Calculated properties

| compound | symmetry | theory | remark | result |
|---|---|---|---|---|
| Ta2MoWSi2C6 | Cm | r2SCAN+D3(BJ)-ATM | - | unit cell volume 295.1 Å³; number of formula units Z 2; volume per atom 12.30 Å³ |
| ZrV14W | Cmmm | r2SCAN | - | unit cell volume (32 atoms) 458.6 Å³ |
| Ce3AlN | Pm-3m | HSE06 | doubtful | unit cell volume (Z = 1) 126.0 Å³; volume per atom 25.21 Å³ |
| MoNbN | P3m1 | MACE-MPA-0 (machine-learned potential) | - | unit cell volume (3 atoms) 38.05 Å³; volume per atom 12.68 Å³ |
| Y2RuZnC | P4/mmm | HSE06 | - | unit cell volume 94.36 Å³; number of atoms in the cell 5; volume per atom 18.87 Å³ |
| AlGa3P2As2 | Fmm2 | PET-MAD-S 1.6+D3(BJ) (machine-learned potential) | - | unit cell volume (32 atoms) 679.4 Å³ |
| ZrCoNi6 | P4/mmm | HSE06 | - | unit cell volume (8 atoms) 96.51 Å³; volume per atom 12.06 Å³ |
| Cu6GeMoS8 | P63mc | r2SCAN | - | unit cell volume (32 atoms) 602.2 Å³ |